Calculations on α-MgCl2 (R-3m) with optPBE-vdW yield a volume of the unit cell (hexagonal axes) of 206.0 Å³, a number of formula units Z of 3 and a volume per atom of 22.89 Å³.
With DFT-r2SCAN, we obtain for Mg2Hg2Pb3GeAs8 (C2) a unit-cell volume (Z = 2) of 911.2 Å³.
With DFT-r2SCAN, we obtain for Ga2AlSb3 (P3m1, trigonal) a unit-cell volume (12 atoms) of 348.5 Å³.
Calculations on CuZn2InSe4 (Fmm2) with PET-MAD-S 1.6 (machine-learned potential) yield a unit-cell volume of 756.7 Å³ and a number of formula units Z of 4.
With DFT-r2SCAN, we obtain for Ce2Ni4Al3 (Cmce, orthorhombic) a volume of the unit cell (Z = 4) of 572.8 Å³.
With DFT (LDA), we obtain for Zn4S2SeTe (I-42m, tetragonal) a unit cell volume (16 atoms) of 343.4 Å³.
With HSEsol, we obtain for Cs12Hg11CdSb12Se36 (Cm, monoclinic) a cell volume V (144 atoms) of 4573 Å³.
With OFR2, we obtain for MnPd2 (Immm, orthorhombic) (remark: not the ground state) a cell volume of 87.80 Å³ and a number of atoms in the cell of 6.
With DFT-PBEsol, we obtain for NbNi3Ge2 (P63/mmc) a cell volume (12 atoms) of 152.5 Å³.
Calculations on In5Al2As4Sb3 (R3m, rhombohedral) with DFT-PBEsol yield a cell volume V (hexagonal axes) of 1230 Å³ and a number of formula units Z of 3.
Calculations on NbW3Co8 (P-4m2, tetragonal) with SevenNet-l3i5 (machine-learned potential) yield a volume of the unit cell of 147.4 Å³ and a number of atoms in the cell of 12.
With r²SCAN+rVV10, we obtain for CsBa4Ge5 (Cmcm) a unit cell volume (Z = 4) of 1342 Å³ and a volume per atom of 33.56 Å³.